Computed values

Formula, Symmetry, Theory, Result
Rb3NaPb2F9, P-3m1, r2SCAN meta-GGA, lead 6s density of states at the Fermi energy per eV per lead atom 0.70; lead 6p density of states at the Fermi energy per eV per lead atom 0.024; fluorine 2p density of states at the Fermi energy per eV per fluorine atom 0.20
BaPdAs, P63/mmc, r2SCAN+rVV10, barium 5d density of states at the Fermi energy per eV per barium atom 0.25; palladium 4d density of states at the Fermi energy per eV per palladium atom 0.52; arsenic 4s density of states at the Fermi energy per eV per arsenic atom 0.020; arsenic 4p density of states at the Fermi energy per eV per arsenic atom 0.94